trigonal SrGaSiH (No. 156), +2% biaxial strain parallel to (0001), zero out-of-plane strain / GGA-PBEsol / minimum first-shell distance around Sr 2.480 Å / longest center-to-vertex distance in the Sr coordination polyhedron 2.480 Å